Computed values

compound	symmetry	system	functional	E<sub>vac</sub> − E<sub>CBM</sub> [eV]
La1 Nb2 O7 Rb1(010) slab	Imma	terminated by half a plane of Rb over O, from the bulk band edges	r2SCAN	2.35